Calculated properties

CuC2N3 (space group Cmcm, no. 63) / r²SCAN and r²SCAN+rVV10 / ε∞ 4.40 / lattice contribution to the permittivity ε_latt 1.20 / refractive index 2.10 / birefringence 0.918 / sub-bandgap reflectance 0.125 / electronic polarizability αe 9.65 Å³ per formula unit
CsNiCr2O8 (space group P-1, no. 2) / HSE06 / theoretical smallest direct band-gap energy Eg,dir 1.96 eV
K2AgCuF6 (space group Fm-3m) / r²SCAN shifted to the HSE06 gap / zero-frequency electronic refractive index 2.63 / ε∞ 6.89 / n(589 nm) 1.65 / E_onset (direct absorption, α = 1/μm) 1.23 eV / theoretical blueshift of the absorption onset from the bandgap 0.00 eV / E_onset (direct absorption, α = 10/μm) 1.55 eV
Ca7As3N2 (space group Cmmm, no. 65) / r²SCAN+rVV10 / electric field gradient Vzz at N -1.21 ×10²¹ V/m² / EFG asymmetry parameter η at the N site 0.50 / magnitude of CQ(N) 0.596 MHz / highest-frequency N NQR line 0.521 MHz